compound; symmetry; system; theory; remark; result; expt.
VAgGa; P4/nmm; -; r2SCAN; -; "V_zz at the V nucleus 3.27 ×10²¹ V/m²; quadrupole asymmetry parameter for vanadium 0.00; V quadrupolar coupling constant C_Q (absolute value) 4.12 MHz; highest pure quadrupole resonance frequency of vanadium 0.882 MHz; V_zz at the Ag nucleus -4.07 ×10²¹ V/m²; quadrupole asymmetry parameter for silver 0.00"; -
Zn5S2SeTe2; R3m; -; MACE-MPA-0+D3(BJ) (machine-learned potential); -; volume per atom 24 A^3/atom; -
yttrium monosilicate (Y2SiO5); P21/c; (100) face, O-terminated, with YO beneath, from the bulk band edges; HSE06; -; surface electron affinity χ 0.4 eV; -
chalcopyrite cadmium germanium diarsenide; I-42d; -; r²SCAN+rVV10; -; energy separation between the two highest valence bands 0.15 eV; -
Mg2Al2Se5; P-3m1; Se_Al; r²SCAN+rVV10 with HSE06 band edges; further charges may be stable; "number of singly occupied orbitals in the 0 charge state 1; number of singly occupied orbitals in the -1 charge state 0.00; number of singly occupied orbitals in the -3 charge state 0.00"; -
Ta2Cu; P21/m; -; MACE-MPA-0 (machine-learned potential); without LO-TO splitting; highest optical phonon frequency at Γ 187 cm-1; -
ZnIn2SnO6; R3; -; r2SCAN; signs depend on the cell's orientation; "e11 component of the piezoelectric stress tensor -0.11 C m⁻²; e14 component of the piezoelectric stress tensor 0.18 C m⁻²; e15 component of the piezoelectric stress tensor -0.24 C m⁻²; e22 component of the piezoelectric stress tensor -0.07 C m⁻²; e31 component of the piezoelectric stress tensor -0.76 C m⁻²; e33 component of the piezoelectric stress tensor -1.24 C m⁻²"; -
tantalum diboride (TaB2); R-3m; -; PET-OMAD-S (machine-learned potential); -; "C44 162.1 GPa; polycrystalline Poisson's ratio ν (Hill average) 0.242; aggregate compressional wave velocity V_P 6.329 km s⁻¹; v_t (polycrystal) 3.695 km s⁻¹; Debye temperature derived from elastic moduli 562.4 K"; TaB2 (P6/mmm): Debye temperature 545 K
Te2Se; R3m; V_Se^{0}, 48-atom cell, Te-rich growth conditions; rVV10; -; E_form 0.9 eV; -
MgO; Fm-3m; Ga on Mg's site next to N on O's site; HSE06; Ga_Mg–N_O(+4) may not be converged; magnetic moment (q = +4) 0 μB; -
YNiLiSi2; I-4m2; -; r2SCAN; -; volume per atom 16 A^3/atom; -
cobalt diarsenide (CoAs2); P21/c; -; HSE06 + spin-orbit coupling; -; "largest principal value of the undoped σ/τ tensor at 300 K 0.016 ×10¹⁸ per Ω m s; largest principal value of the undoped σ/τ tensor at 600 K 0.89 ×10¹⁸ per Ω m s; largest principal value of the undoped σ/τ tensor at 900 K 4.7 ×10¹⁸ per Ω m s; σ/τ (no doping, second principal direction, T = 300 K) 0.0082 ×10¹⁸ per Ω m s; σ/τ (no doping, second principal direction, T = 600 K) 0.42 ×10¹⁸ per Ω m s; σ/τ (no doping, second principal direction, T = 900 K) 2.2 ×10¹⁸ per Ω m s"; -
Sr6SnO8; Fm-3m; N on O's site, site 24e at 0.21 0 0; r²SCAN with HSE06 band edges; further charges may be stable; PL band width W(300 K) for hole capture by the -1 state 0.58 eV; -
LaMnPN; P4/nmm; -; r2SCAN; -; "d ln M/d ln V 0.67; bulk modulus 160 GPa"; -
Er(HSO4)3-II; -; -; r2SCAN; -; "elastic constant C11 69.6 GPa; elastic constant C12 22.8 GPa; elastic constant C13 19.2 GPa; elastic constant C22 58.0 GPa; elastic constant C23 14.9 GPa; elastic constant C33 34.4 GPa"; -
Hf6N; P-31m; -; r2SCAN; -; formation enthalpy -0.6 eV atom⁻¹; -
rutile TiO2; P42/mnm; Ti vacancy; HSE06; "sensitive to the host's soft mode; the host may rearrange around v_Ti(0)"; magnetic moment (q = 0) 2 μB; -
Cs2LiHSe; Amm2; -; r²SCAN+rVV10; -; "electron effective mass along [100] 0.44 mₑ; m_e* along b 0.54 mₑ"; -
CaZnO2; Pna21; V_Ca; r²SCAN with HSE06 band edges; -; "(-/2-) defect level above the top of the valence band 1.75 eV; (-/2-) defect level below the bottom of the conduction band 2.09 eV"; -
BaMnGeS4; Fdd2; -; r²SCAN+rVV10; -; "hole effective mass along [010] 4.9 mₑ; c-axis hole effective mass 15 mₑ"; -
InAlO3; R-3; -; r2SCAN; -; bulk modulus 210 GPa; -
Zr3Au4Zn2; C2/m; -; r2SCAN; -; "saturation magnetization 0.001 T; spin polarisation P(E_F) -3 %"; -
Gd2W2O7; I41/a; -; r²SCAN+U; -; net spin moment 1.6 Bohr magnetons per atom; -
Na2NiCrF7; Imma; -; r²SCAN+U; -; "average Bader volume of Na 8.9 Å^3; average Bader volume of Ni 8.6 Å^3; average Bader volume of Cr 7.5 Å^3; average Bader volume of F 14.5 Å^3"; -